Ti2Cu in I4/mmm, at 300 K / r2SCAN / cubic anharmonicity of the forces at classical thermal amplitudes as a percentage of the harmonic term: 13 / percentage of the inverse lifetime of heat-carrying phonons due to four-phonon collisions: 12 / off-diagonal contribution to lattice thermal conductivity in percent: 2
Al2O3 in C2/m, at 300 K / r2SCAN / cubic anharmonicity of the forces at classical thermal amplitudes as a percentage of the harmonic term: 12 / percentage of the inverse lifetime of heat-carrying phonons due to four-phonon collisions: 2 / off-diagonal contribution to lattice thermal conductivity in percent: 3
BaBOF<sub>3</sub> in P2<sub>1</sub>/c, at a temperature of 300 K / r2SCAN / cubic anharmonicity of the forces at classical thermal amplitudes as a percentage of the harmonic term: 14 / percentage of the inverse lifetime of heat-carrying phonons due to four-phonon collisions: 15 / off-diagonal contribution to lattice thermal conductivity in percent: 13
Li2MgSiO4 in P21/c, at 300 K / r2SCAN / cubic anharmonicity of the forces at classical thermal amplitudes as a percentage of the harmonic term: 15 / percentage of the inverse lifetime of heat-carrying phonons due to four-phonon collisions: 5 / off-diagonal contribution to lattice thermal conductivity in percent: 6
Ba<sub>5</sub>Au<sub>2</sub>O<sub>8</sub> (barium gold oxide) in I4/mmm, at a temperature of 300 K / r2SCAN / cubic anharmonicity of the forces at classical thermal amplitudes as a percentage of the harmonic term: 18 / percentage of the inverse lifetime of heat-carrying phonons due to four-phonon collisions: 15 / off-diagonal contribution to lattice thermal conductivity in percent: 13
CdInSbS in R3m, at a temperature of 300 K / r2SCAN+rVV10 / cubic anharmonicity of the forces at classical thermal amplitudes as a percentage of the harmonic term: 20 / percentage of the inverse lifetime of heat-carrying phonons due to four-phonon collisions: 27 / off-diagonal contribution to lattice thermal conductivity in percent: 1
Nb<sub>5</sub>N<sub>6</sub> (niobium nitride) in P6<sub>3</sub>/mcm, at a temperature of 600 K / r2SCAN / cubic anharmonicity of the forces at classical thermal amplitudes as a percentage of the harmonic term: 17 / percentage of the inverse lifetime of heat-carrying phonons due to four-phonon collisions: 20 / off-diagonal contribution to lattice thermal conductivity in percent: 7
NaAcS<sub>2</sub> (sodium actinium sulfide) in I4<sub>1</sub>/amd, at a temperature of 300 K / r2SCAN+rVV10 / cubic anharmonicity of the forces at classical thermal amplitudes as a percentage of the harmonic term: 19 / percentage of the inverse lifetime of heat-carrying phonons due to four-phonon collisions: 24 / off-diagonal contribution to lattice thermal conductivity in percent: 7